| formula | space group | functional | result |
|---|---|---|---|
| TlNbOBr4 | #5 | r²SCAN+rVV10 | electron affinity (EA) of a single layer 5.46 eV; out-of-plane distance between a layer's outermost nuclei 3.61 Å; interlayer distance in the bulk crystal 6.22 Å; minimum interlayer atom–atom distance 3.73 Å |
| YAlTe3 | #40 | r²SCAN+rVV10 | electron affinity (EA) of a single layer 4.36 eV; out-of-plane distance between a layer's outermost nuclei 8.62 Å; interlayer distance in the bulk crystal 11.92 Å; minimum interlayer atom–atom distance 3.98 Å |
| CdHfCl6 | #163 | r²SCAN+rVV10 | electron affinity (EA) of a single layer 4.10 eV; out-of-plane distance between a layer's outermost nuclei 2.87 Å; single-layer strain on separation from the parent crystal 0.3 %; interlayer distance in the bulk crystal 5.84 Å; minimum interlayer atom–atom distance 3.64 Å |
| GeAsP | C2 | r²SCAN+rVV10 | electron affinity (EA) of a single layer 3.77 eV; out-of-plane distance between a layer's outermost nuclei 3.08 Å; single-layer strain on separation from the parent crystal 0.0 %; interlayer distance in the bulk crystal 6.00 Å; minimum interlayer atom–atom distance 3.48 Å |
| SnH5C2PO3 | Cc | r²SCAN+rVV10 | electron affinity (EA) of a single layer 1.27 eV; out-of-plane distance between a layer's outermost nuclei 9.40 Å; interlayer distance in the bulk crystal 9.15 Å; minimum interlayer atom–atom distance 2.27 Å |
| CrICl2 | #12 | r²SCAN+U+rVV10 | electron affinity (EA) of a single layer 4.86 eV; net magnetic moment of the monolayer 3 μB per formula unit; out-of-plane distance between a layer's outermost nuclei 3.14 Å; interlayer distance in the bulk crystal 6.09 Å; minimum interlayer atom–atom distance 3.75 Å |
| SnO | Cmce | r²SCAN+rVV10 | electron affinity (EA) of a single layer 3.06 eV; out-of-plane distance between a layer's outermost nuclei 2.77 Å; interlayer distance in the bulk crystal 6.07 Å; minimum interlayer atom–atom distance 3.98 Å |
| indium(II) sulfide | #194 | r²SCAN+rVV10 | electron affinity (EA) of a single layer 4.36 eV; out-of-plane distance between a layer's outermost nuclei 5.15 Å; single-layer strain on separation from the parent crystal -0.3 %; interlayer distance in the bulk crystal 8.11 Å; minimum interlayer atom–atom distance 3.72 Å |